Calculated properties

r2SCAN+rVV10 run on As2Ba (space group P21/c) finished: magnetic moment = 0.00 μB/formula unit
DFT-r2SCAN run on K5Ba3Nb4Mo4O24 (space group C2) (remark: the magnetic order is undecided) finished: total spin moment = 0.00 μB/formula unit
PBEsol+SOC run on FeO3Ti (space group R-3c) (remark: not the ground state) finished: total spin moment = 4.00 μB per formula unit
DFT-HSE06 run on As6Ca6Cu3RhZn2 (space group P-62m) finished: magnetic moment = 0.00 μB/formula unit
DFT-r2SCAN run on Al2O5Ta (space group P-1) finished: magnetic moment = 0.12 μB/formula unit
DFT-r2SCAN run on FeCoNi (space group I4mm) finished: total spin moment = 5.37 μB/formula unit
TM run on Rh2Si2U (space group Fmmm) finished: magnetic moment = 0.00 μB/formula unit
r2SCAN+rVV10 run on Ga2ORuS2 (space group Pc) finished: net moment = 0.00 μB/formula unit